r2SCAN+U run on BeMnB₂O₆ (space group R3̄, No. 148) finished: unit cell volume (hexagonal axes, Z = 3) = 229.8 Å³
DFT (LDA) run on FeRu (space group Cmmm, No. 65) finished: unit cell volume = 48.91 Å³, number of formula units Z = 2, volume per atom = 12.23 Å³
DFT-r2SCAN run on molybdenum monoboride (MoB) (space group P6̄m2, No. 187) finished: unit cell volume (Z = 1) = 22.70 Å³, volume per atom = 11.35 Å³
DFT-r2SCAN run on InMnAgTe₃ (space group Cm, No. 8) finished: unit cell volume (12 atoms) = 398.0 Å³
DFT (LDA) run on TiLaN₂ (space group P4/mmm, No. 123) finished: unit cell volume = 55.14 Å³, number of formula units Z = 1
r2SCAN+rVV10 run on CaLa2Sb2 (space group I4/mmm) finished: unit cell volume = 665.0 Å³, number of formula units Z = 4
DFT-r2SCAN run on La2In3N5 (space group Cmc21) finished: unit cell volume = 680.4 Å³, number of atoms in the cell = 40
DFT (LDA) run on SnBi₂K₂S₆ (space group P3̄1m, No. 162) finished: unit cell volume (11 atoms) = 289.8 Å³
DFT-PBEsol run on In₂V₄CO (space group P3̄m1, No. 164) finished: unit cell volume = 105.7 Å³, number of formula units Z = 1
vdW-DF run on RbCsO₈BrCl (space group R3m, No. 160) finished: unit cell volume (hexagonal axes) = 708.2 Å³, number of formula units Z = 3
MACE-MPA-0 (machine-learned potential) run on Ti₄Hf₂C₃N₃ (space group Cm, No. 8) finished: unit cell volume (Z = 2) = 254.6 Å³
DFT-PBEsol run on beryllium hydride (BeH₂) (space group P3₁21, No. 152) finished: unit cell volume (Z = 3) = 65.23 Å³